First-principles data

Q: What does r2SCAN+rVV10 give for orthorhombic Br2DyGdS2 (Pmm2, no. 25) (remark: 4f levels left out)?
A: The energy above the ground-state hull is 16 meV per atom, the D_calc is 5.14 g/cm^3 and the net magnetisation (Dy-4f moments not included) is 0.00 μB per formula unit.

Q: What does r2SCAN+rVV10 give for orthorhombic barium manganese selenide (BaMn2Se3) (Cmcm, no. 63)?
A: The single-crystal elastic constant C44 is 16.7 GPa, the single-crystal elastic constant C55 is 27.6 GPa and the single-crystal elastic constant C66 is 32.5 GPa.

Task: estimate the r2SCAN+U result for RbNi2F6 (Fd-3m).
Answer: nickel electric field gradient (V_zz) -0.32 ×10²¹ V/m², asymmetry parameter η of the Ni EFG tensor 0.02, Ni quadrupolar coupling magnitude 1.27 MHz, highest nuclear quadrupole resonance frequency of nickel 0.634 MHz and fluorine electric field gradient (V_zz) 14.5 ×10²¹ V/m²

Q: What does r2SCAN give for BeTe(001) covered by Hf2Au?
A: The γ_int is 0.75 J m⁻².